{"compound": "C₁₄H₉ClN₂O₂", "space_group": "P2₁, monoclinic", "method": "r2SCAN+rVV10 shifted to the HSE06 gap", "refractive index at 589 nm (at 16° from c)": 1.87, "refractive index at 589 nm (along b)": 1.95, "refractive index at 589 nm (at 23° from a)": 1.99}
{"compound": "Cs1 H4 N1 O1", "space_group": "C2/m, monoclinic", "method": "r2SCAN+rVV10 shifted to the HSE06 gap", "refractive index at 589 nm (nearly perpendicular to the bc plane)": 1.60, "refractive index at 589 nm (along b)": 1.61, "refractive index at 589 nm (at 3° from c)": 1.61}
{"compound": "Cl1 Cs1 N1 O4 Tc1", "space_group": "P2₁2₁2₁, orthorhombic", "method": "r2SCAN shifted to the HSE06 gap", "refractive index at 589 nm (along a)": 1.89, "refractive index at 589 nm (along b)": 1.87, "refractive index at 589 nm (along c)": 1.87}
{"compound": "Mn5CrO8", "space_group": "C2/m", "method": "r2SCAN+U shifted to the HSE06 gap", "refractive index at 589 nm (nearly perpendicular to the bc plane)": 2.05, "refractive index at 589 nm (at 8° from c)": 2.37, "refractive index at 589 nm (along b)": 2.37}